First-principles data

According to RPBE, AlVTe2O8 [P21/c] (remark: it relaxed far from the starting structure) has a unit-cell volume (Z = 4) of 794.9 Å³.